## orthorhombic Ag1 Al1 Cl4 (Pmn21)
r2SCAN+rVV10 results
D_calc: 3.08 g/cc
E_coh: 3.48 eV per atom

## cubic In2 Pt1 (Fm-3m)
PBEsol results
electron mean free path (EMFP) at 300 K: 17.23 nm

## half-Heusler NaMgP (F-43m)
HSEsol results
enthalpy of formation: -0.6 eV per atom

## hexagonal B4 Mg1 Ti1 (P6/mmm)
r2SCAN results
D_calc: 3.53 g/cc
E_coh: 5.81 eV per atom
DOS(E_F): 0.131 per eV per atom